When MnNi5Se (P4/mmm) is calculated with r2SCAN meta-GGA, the energy above hull (E_hull) is 147 meV/atom, the energy of cohesion is 4.27 eV atom⁻¹, the electronic density of states at the Fermi level N(E_F) is 0.45 per eV per atom, the bare Sommerfeld coefficient is 7.35 mJ/(mol K²) and the density is 8.22 g/cc.
We ran r2SCAN, harmonic, at constant volume on Ti6MnGe (F4132) and found that its molar heat capacity at constant volume at 298 K (harmonic, r²SCAN) is 187.2 J/(mol K).